Simulation summary

crystal & symmetry & theory & result \\
\hline
AlGa₂N₂P & Cm & DFT (PBE) & cell volume (Z = 4) 340.3 Å³; volume per atom 14.18 Å³ \\
BiMoBaO₆ & P312 & rMS-RPBEl & cell volume V 156.6 Å³; number of atoms in the cell 9; volume per atom 17.40 Å³ \\
Ta₂Hf₂O₉ & P2/m & r2SCAN meta-GGA & unit cell volume (13 atoms) 181.2 Å³ \\
Na₃Rb₂CsP₂ & R-3m & DFT (PBEsol) & unit cell volume (hexagonal axes) 840.6 Å³; number of atoms in the cell 24 \\
KSc2OTe2 & P4/mmm & r2SCAN meta-GGA & unit cell volume 154.1 Å³; number of formula units Z 1 \\
GaZn₂AuSr & Imm2 & r2SCAN meta-GGA & conventional cell volume 207.4 Å³; number of formula units Z 2 \\
ZnBe₃O₄ & Amm2 & SevenNet-0 (machine-learned potential) & cell volume V 137.8 Å³; number of formula units Z 2; volume per atom 8.610 Å³ \\
ZrS₂ & Fm-3m & PET-MAD-S 1.6 (machine-learned potential) & cell volume V 243.4 Å³; number of formula units Z 4 \\
CuZn₂Gd₂ & C2/m & DFT (PBEsol) & conventional cell volume (20 atoms) 405.2 Å³ \\
CaMg & Cmmm & SCAN+rVV10 & cell volume (4 atoms) 123.9 Å³ \\
CdVF4 & P21/c & r2SCAN meta-GGA & unit cell volume 149.8 Å³; number of atoms in the cell 12 \\
Cu₃Ni₂Pt & Cm & EAM (force field) & conventional cell volume (Z = 2) 138.6 Å³; volume per atom 11.55 Å³ \\
VTa₂B₆ & P6/mmm & r2SCAN meta-GGA & unit cell volume 78.12 Å³; number of atoms in the cell 9 \\
HfAgCsTe₂S & P2₁/m & r2SCAN+rVV10 & volume of the unit cell (12 atoms) 361.2 Å³ \\
AlGaN₂ & P3m1 & DFT (PBE) & volume of the conventional unit cell (16 atoms) 179.1 Å³ \\
InKRb₂Cl₆ & Fm-3m & r2SCAN+rVV10 & conventional cell volume (40 atoms) 1253 Å³ \\